| formula | space group | theory | ⟨q_Bader⟩(Mg) [e] | ⟨q_Bader⟩(Rh) [e] | ⟨q_Bader⟩(Al) [e] |
|---|---|---|---|---|---|
| MgRh5Al6 | Immm | DFT (r2SCAN) | 1.58 | -2.53 | 1.85 |